r2SCAN meta-GGA predicts that Ti6FeP2 (titanium iron phosphide) [P-62m] has a ħω_p of 1.65 eV, a root-mean-square Fermi velocity of 1.56 ×10⁵ m/s, a product of resistivity and mean free path of 32.3 ×10⁻¹⁶ Ω m², a min. plasma freq. of 1.24 eV, a maximum Drude plasma frequency of 2.25 eV and a figure of merit ρλ along the optimal transport axis of 19.4 ×10⁻¹⁶ Ω m².

HSE06 + spin-orbit coupling gives electrons as charge carriers in SrBiS2F [P4/nmm] an absolute Seebeck coefficient S(T = 300 K) at doping level N = 1e+18 cm⁻³ of -482 μV K⁻¹, an absolute Seebeck coefficient S(T = 300 K) at doping level N = 1e+19 cm⁻³ of -284 μV K⁻¹, an absolute Seebeck coefficient S(T = 300 K) at doping level N = 1e+20 cm⁻³ of -97 μV K⁻¹ and an absolute Seebeck coefficient S(T = 300 K) at doping level N = 1e+21 cm⁻³ of -16 μV K⁻¹.

r2SCAN meta-GGA predicts that YTiIr2Ga intermetallic [I-4m2] has a Ga-site Vzz of 1.37 ×10²¹ V/m², an EFG asymmetry parameter η at the Ga site of 0.00, a magnitude of the Ga quadrupole coupling constant of 5.67 MHz and a highest ν_NQR(Ga) of 2.84 MHz.

r2SCAN meta-GGA gives FePt8Ga2 intermetallic [C2/m] an absolute value of the spin moment μS at the Fe site (SOC included) of 3.46 μ_B and a total spin moment M_spin with spin–orbit coupling (SOC) of 4.02 μB per formula unit.

r2SCAN+rVV10 with HSE06 band edges gives Sr on Cs's site in CsOH·3H2O [P21/c] a (0/+1) charge transition level above the VBM of 6.12 eV and a (0/+1) charge transition level below the CBM of 0.39 eV.

r2SCAN meta-GGA predicts that the (01-15) facet of ThSc2Co9 intermetallic [R-3m] (remark: perhaps lowered by a distortion) has an E_surf of 2.0 J/m².

r2SCAN meta-GGA gives AgCu2GaS4 (silver copper gallium sulfide) [I-42m] a mean atomic volume of 19 Å³ per atom.

r2SCAN with HSE06 band edges gives magnesium substituting for copper (Mg_Cu) in stannite-type CuZn2GaSe4 (at the chemical potential limit most favorable to the defect) a defect formation energy with EF halfway between the VBM and CBM of 0.31 eV.